Calculated properties

Q: What does PET-OMAD-S+D3(BJ) (machine-learned potential) give for Cl5H2In [#1] (at the lattice parameters of H2GaCl5) (remark: without LO-TO splitting)?
A: The highest-frequency Γ mode without LO–TO splitting is 2512 cm⁻¹.

Task: estimate the r2SCAN with HSE06 band edges result for a Sr monovacancy in As6O24SrZr4 [#148] (defect formation energy minimized over growth conditions).
Answer: midgap formation energy 0.19 eV